Computed values

[DFT-r2SCAN] SrNbTeO6 (P-31c): N(EF) = 0.38 per eV per atom